DFT results

Crystal & Symmetry & Case & Functional & Remark & Result \\
\hline
HgMg$_3$S$_4$ & Cmmm, No. 65 & - & DFT-r2SCAN & doubtful & hole conductivity effective mass (directional harmonic mean) 0.490 m₀ \\
Al$_{16}$Co$_3$Sc$_4$ & P4/mmm, No. 123 & - & DFT-r2SCAN & - & plasma frequency 2.59 eV; square root of the mean-square Fermi velocity 4.21 ×10⁵ m/s; ρ$_0$ × λ 33.8 ×10⁻¹⁶ Ω m²; smallest intraband plasma frequency 1.56 eV; largest principal plasma frequency 2.97 eV; ρλ product along the best axis 27.0 ×10⁻¹⁶ Ω m² \\
SrSbSe2F & P4/nmm & - & r²SCAN + spin-orbit coupling & The undoped crystal's own electrons and holes change the coefficient by 10 μV/K or more up to 10¹⁹ per cm³ at 300 K, up to 10¹⁹ at 600 K and up to 10²⁰ at 900 K, and the second set's often at heavier doping and lower temperature too. Those values, of which some even have their sign reversed, hang on the gap, and on giving electrons and holes the same relaxation time. r2SCAN usually makes a gap too narrow. HSE06 gives these bands a gap of 0.06 eV & a-axis Seebeck coefficient α$_a$ (undoped, T = 300 K) 21 μV/K; a-axis Seebeck coefficient α$_a$ (undoped, T = 600 K) 1 μV/K; a-axis Seebeck coefficient α$_a$ (undoped, T = 900 K) -34 μV/K; Seebeck coefficient S$_c$ of the undoped material at 300 K 15 μV/K \\
Cmcm CaAg(010) on a Cmcm TiSi$_2$(010) substrate & - & - & r²SCAN+rVV10 & - & shortest distance across the interface 2.73 Å; contact potential difference Φ(CaAg) − Φ(TiSi$_2$) -2.59 eV \\
GaSc$_3$O$_6$ & R$\bar{3}$, No. 148 & Ni-for-Sc substitution & r²SCAN with HSE06 band edges & - & PL FWHM (300 K, electron capture, initial charge 0) 0.69 eV \\
NpSi$_2$ & C2/c, No. 15 & +3.6% uniaxial strain along [010] & DFT-HSE06 & - & near-Fermi-level density of states (DOS, window half-width ≈ 0.4 eV) 0.491 states/eV per atom; max. atomic spin moment m$_s$ 3.579 μ_B \\
HgNa$_2$Br$_2$I$_2$ & P1, No. 1 & - & DFT-HSE06 & - & average volume per atom 42 Å3/atom \\
ZnBaPF & P4/nmm, No. 129 & - & DFT-r2SCAN & - & root mean square atomic displacement (Ba, ∥ c, 298 K) 0.095 Å; u$_{rms}$ of Ba perpendicular to c at 298 K 0.090 Å; root mean square atomic displacement (Zn, ∥ c, 298 K) 0.107 Å; u$_{rms}$ of Zn perpendicular to c at 298 K 0.101 Å; root mean square atomic displacement (P, ∥ c, 298 K) 0.093 Å; u$_{rms}$ of P perpendicular to c at 298 K 0.089 Å \\
Cr$_2$Na$_2$O$_7$ & P$\bar{1}$, No. 2 & - & DFT-r2SCAN & - & hole mass along an axis tilted 12° from [01$\bar{1}$] 11 m₀; hole mass along an axis tilted 7° from [111] 16 m₀; hole mass along an axis tilted 16° from [1$\bar{1}$0] 29 m₀ \\
Ga$_2$Au$_2$Se$_3$Te & C2, No. 5 & - & PET-MAD-S 1.6+D3(BJ) (machine-learned potential) & - & average volume per atom 25 Å3/atom \\
loellingite FeAs$_2$ & - & - & HSE06 + spin-orbit coupling & - & intrinsic b-axis thermopower at 900 K 706 μV/K \\
Sn$_3$VSe$_8$ & P$\bar{3}$m1, No. 164 & - & rev-vdW-DF2 & - & net magnetic moment μ 0.1 μ_B/atom \\